tetragonal TiHfAs [I4/mmm]
functional: PBEsol+DMFT
Sommerfeld parameter γ: 3.873 mJ/(mol K²)

cubic Au2AgHf [Fm-3m]
functional: DFT (r2SCAN)
E above hull: 77 meV atom⁻¹
atomisation energy per atom: 4.39 eV atom⁻¹
DOS at EF: 0.52 per eV per atom
bare Sommerfeld coefficient: 4.92 mJ/(mol K²)
crystal density: 15.61 g/cm^3
formation energy with SOC: -0.390 eV atom⁻¹

tetragonal IrYGe [P4/nmm]
functional: DFT (r2SCAN)
E above hull: 88 meV atom⁻¹
atomisation energy per atom: 5.97 eV atom⁻¹
DOS at EF: 0.40 per eV per atom
bare Sommerfeld coefficient: 2.82 mJ/(mol K²)
crystal density: 10 g/cm^3
formation energy with SOC: -0.917 eV atom⁻¹

tetragonal TiO2 (titanium dioxide) [P42/mnm]
functional: a learned potential, harmonic, on a structure that the potential relaxed and DFT didn't
first phononic band gap edge ratio from a machine-learned interatomic potential (upper/lower, 1 when there is no gap): 1.12
zero-point energy from a machine-learned potential: 71.3 meV atom⁻¹
vibrational entropy at 298 K by a learned potential: 54.9 J/(mol K)
experiment: standard entropy = 49.8 J/(mol K) (rutile, 298.15 K)

tetragonal Zn2La2SbAsO2 [P4mm]
functional: DFT (r2SCAN)
heat capacity at constant volume (50 K): 64.0 J/(mol K)
heat capacity at constant volume (100 K): 123.2 J/(mol K)
heat capacity at constant volume (200 K): 168.8 J/(mol K)
heat capacity at constant volume (298 K): 183.2 J/(mol K)
heat capacity at constant volume (600 K): 195.2 J/(mol K)
heat capacity at constant volume (1000 K): 197.6 J/(mol K)

monoclinic Np2CeLiSe4 [P2/m]
functional: DFT (r2SCAN)
atomisation energy per atom: 4.91 eV atom⁻¹
DOS at EF: 0.46 per eV per atom
bare Sommerfeld coefficient: 8.64 mJ/(mol K²)
crystal density: 7.50 g/cm^3
formation energy with SOC: -1.805 eV atom⁻¹

tetragonal V4S9Br4 [P4/nmm]
functional: r2SCAN+rVV10
heat capacity at constant volume (50 K): 95 J/(mol K)
heat capacity at constant volume (100 K): 211 J/(mol K)
heat capacity at constant volume (200 K): 328 J/(mol K)
heat capacity at constant volume (298 K): 372 J/(mol K)
heat capacity at constant volume (600 K): 410 J/(mol K)
heat capacity at constant volume (1000 K): 418 J/(mol K)

C14H14Cu2I2N4 [P-1]
functional: r2SCAN+rVV10
phonon contribution to the entropy (T = 50 K): 65 J/(mol K)
phonon contribution to the entropy (T = 100 K): 158 J/(mol K)
phonon contribution to the entropy (T = 200 K): 310 J/(mol K)
phonon contribution to the entropy (T = 298 K): 432 J/(mol K)
phonon contribution to the entropy (T = 600 K): 756 J/(mol K)
phonon contribution to the entropy (T = 1000 K): 1084 J/(mol K)

cubic Pt4MgY3Sb4 [P-43m]
functional: DFT (r2SCAN)
mean coefficient of linear thermal expansion at T = 300 K: 10.59 ppm/°C
Grüneisen constant γ at 300 K: 1.933
heat capacity at 300 K under constant pressure: 295.6 J/(mol K)
absolute entropy at 298.15 K: 469.8 J/(mol K)

tetragonal SnIn4ZrMg2 [I4/mmm]
functional: DFT (r2SCAN)
E above hull: 140 meV atom⁻¹
atomisation energy per atom: 2.88 eV atom⁻¹
DOS at EF: 0.52 per eV per atom
bare Sommerfeld coefficient: 9.68 mJ/(mol K²)
crystal density: 6.46 g/cm^3
formation energy with SOC: -0.136 eV atom⁻¹

ZnSiO3 [R3c]
functional: r2SCAN, harmonic
first phonon band gap edge ratio from r2SCAN (upper/lower, 1 when there is no gap): 1.03
zero-point energy (r2SCAN): 83.4 meV atom⁻¹
r2SCAN vibrational entropy at 298 K: 71.5 J/(mol K)
experiment: ZnSiO3 (phase not stated): standard entropy = 21.4 cal/(mol K) (298 K)

CuF3 [P6322]
functional: DFT (r2SCAN)
phonon contribution to the entropy (T = 50 K): 3.2 J/(mol K)
phonon contribution to the entropy (T = 100 K): 15.6 J/(mol K)
phonon contribution to the entropy (T = 200 K): 49.2 J/(mol K)
phonon contribution to the entropy (T = 298 K): 78.8 J/(mol K)
phonon contribution to the entropy (T = 600 K): 141.2 J/(mol K)
phonon contribution to the entropy (T = 1000 K): 190.4 J/(mol K)

orthorhombic MnAl (manganese aluminum) [Pmma]
functional: DFT (r2SCAN)
E above hull: 32 meV atom⁻¹
atomisation energy per atom: 3.70 eV atom⁻¹
DOS at EF: 0.47 per eV per atom
bare Sommerfeld coefficient: 2.20 mJ/(mol K²)
crystal density: 4.84 g/cm^3
experiment: MnAl (τ (L1_0), P4/mmm): density = 5.2 g/cm³

Ba8RhPd5 [I-4]
functional: DFT (r2SCAN)
E above hull: 33 meV atom⁻¹
atomisation energy per atom: 3.47 eV atom⁻¹
DOS at EF: 0.61 per eV per atom
bare Sommerfeld coefficient: 20.0 mJ/(mol K²)
crystal density: 6.21 g/cm^3

Sc2CuAu3 [P4mm]
functional: DFT (r2SCAN)
E above hull: 2 meV atom⁻¹
atomisation energy per atom: 4.44 eV atom⁻¹
DOS at EF: 0.32 per eV per atom
bare Sommerfeld coefficient: 4.50 mJ/(mol K²)
crystal density: 11.76 g/cm^3
formation energy with SOC: -0.753 eV atom⁻¹

CaTe3O8 [C2/c]
functional: DFT (r2SCAN)
heat capacity at constant volume (50 K): 35 J/(mol K)
heat capacity at constant volume (100 K): 94 J/(mol K)
heat capacity at constant volume (200 K): 180 J/(mol K)
heat capacity at constant volume (298 K): 228 J/(mol K)
heat capacity at constant volume (600 K): 277 J/(mol K)
heat capacity at constant volume (1000 K): 290 J/(mol K)

tetragonal Sn2WTi5 [I4/mmm]
functional: DFT (r2SCAN)
E above hull: 67 meV atom⁻¹
atomisation energy per atom: 4.99 eV atom⁻¹
DOS at EF: 0.81 per eV per atom
bare Sommerfeld coefficient: 15.28 mJ/(mol K²)
crystal density: 7.81 g/cm^3
formation energy with SOC: -0.248 eV atom⁻¹

trigonal IrLaSr [P3m1]
functional: r2SCAN+rVV10
E above hull: 112 meV atom⁻¹
atomisation energy per atom: 4.98 eV atom⁻¹
DOS at EF: 0.47 per eV per atom
bare Sommerfeld coefficient: 3.36 mJ/(mol K²)
crystal density: 6.54 g/cm^3
formation energy with SOC: -0.343 eV atom⁻¹

Gd2MgPtO6 [P21/c]
functional: harmonic phonons in HSE06 (as a correction to r2SCAN's, with PBEsol's Born charges)
S_vib (298 K, HSE06): 202 J/(mol K)
heat capacity at 298 K in the harmonic approximation (HSE06): 193 J/(mol K)
upper-to-lower edge frequency ratio of the lowest phonon band gap (HSE06, 1 if no gap): 1.02
ω_max(Γ) (HSE06, no LO-TO splitting): 678 cm⁻¹
largest imaginary phonon frequency (HSE06, given as negative, 0 if none): 0 cm⁻¹
minimum Γ-point optical mode frequency with the HSE06 hybrid functional (imaginary modes negative): 77 cm⁻¹

tetragonal V2TaZrGe2 [P4mm]
functional: PBEsol+DMFT
Sommerfeld parameter γ: 7.680 mJ/(mol K²)

orthorhombic Zn2PtMgAc [Imm2]
functional: DFT (r2SCAN)
E above hull: 40 meV atom⁻¹
atomisation energy per atom: 3.39 eV atom⁻¹
DOS at EF: 0.53 per eV per atom
bare Sommerfeld coefficient: 6.30 mJ/(mol K²)
crystal density: 8.89 g/cm^3
formation energy with SOC: -0.610 eV atom⁻¹

monoclinic Pt2LaSi2 [P21/c]
functional: DFT (r2SCAN)
E above hull: 0.0 meV atom⁻¹
atomisation energy per atom: 6.12 eV atom⁻¹
DOS at EF: 0.37 per eV per atom
bare Sommerfeld coefficient: 4.35 mJ/(mol K²)
crystal density: 10.58 g/cm^3
formation energy with SOC: -1.179 eV atom⁻¹

cubic In12RhY4 [Im-3m]
functional: DFT (r2SCAN)
E above hull: 27 meV atom⁻¹
atomisation energy per atom: 3.52 eV atom⁻¹
DOS at EF: 0.27 per eV per atom
bare Sommerfeld coefficient: 10.9 mJ/(mol K²)
crystal density: 7.50 g/cm^3

CuNiP [P4/nmm]
functional: PBEsol+DMFT
Sommerfeld parameter γ: 4.851 mJ/(mol K²)

cubic Ta3ScN6 [Ia-3]
functional: PET-MAD, harmonic, at constant volume, on a structure that the potential relaxed and DFT didn't
lattice specific heat Cv at 298 K (harmonic phonons, ML potential): 182 J/(mol K)

orthorhombic Pt8La2As [Amm2]
functional: DFT (r2SCAN)
E above hull: 0.0 meV atom⁻¹
atomisation energy per atom: 6.05 eV atom⁻¹
DOS at EF: 0.41 per eV per atom
bare Sommerfeld coefficient: 10.6 mJ/(mol K²)
crystal density: 15.17 g/cm^3
formation energy with SOC: -0.910 eV atom⁻¹

orthorhombic AlAuAg4 [Cmmm]
functional: DFT (r2SCAN)
E above hull: 56 meV atom⁻¹
atomisation energy per atom: 3.17 eV atom⁻¹
DOS at EF: 0.27 per eV per atom
bare Sommerfeld coefficient: 3.78 mJ/(mol K²)
crystal density: 10.75 g/cm^3
formation energy with SOC: -0.092 eV atom⁻¹

Ni3Bi2 [P-3m1]
functional: r2SCAN+rVV10
E above hull: 82 meV atom⁻¹
atomisation energy per atom: 3.88 eV atom⁻¹
DOS at EF: 0.83 per eV per atom
bare Sommerfeld coefficient: 9.75 mJ/(mol K²)
crystal density: 10.4 g/cm^3
formation energy with SOC: 0.126 eV atom⁻¹

amorphous Hf0.77Si0.09Zr0.09Ta0.05O2.025
functional: r2SCAN+rVV10
remark: a learned potential made the glass
vibrational contribution to the entropy at 300 K: 2.35 k_B per atom
E_ZPE: 71.3 meV atom⁻¹

monoclinic CaSr2Ba3Te6 [C2/m]
functional: r2SCAN+rVV10
heat capacity at constant volume (50 K): 172 J/(mol K)
heat capacity at constant volume (100 K): 256 J/(mol K)
heat capacity at constant volume (200 K): 287 J/(mol K)
heat capacity at constant volume (298 K): 294 J/(mol K)
heat capacity at constant volume (600 K): 298 J/(mol K)
heat capacity at constant volume (1000 K): 299 J/(mol K)

tetragonal ZnPd2Pt5 [I4/mmm]
functional: PBEsol+DMFT
Sommerfeld parameter γ: 16.648 mJ/(mol K²)

Ti4SnC2Se [P-6m2], at 10 GPa
functional: PBEsol+DMFT
Sommerfeld parameter γ: 8.256 mJ/(mol K²)